When CsGaMo2O8 [P-3m1] is calculated with r2SCAN meta-GGA, the 4d orbital population per Mo atom (occupied states) is 3.4, the occupied Mo 4d band center relative to the valence band maximum is -3.44 eV, the 2p orbital population per O atom (occupied states) is 4.8 and the occupied O 2p band center relative to the valence band maximum is -1.81 eV.